Calculated properties

At the DFT (r2SCAN) level, a ZnCuLa(101) slab (Pnma) (remark: on (101), with the saddle 0.40 eV below the gas) shows a r²SCAN barrier height E$_{b}$ for dissociative chemisorption of gaseous N$_{2}$ of 0.00 eV.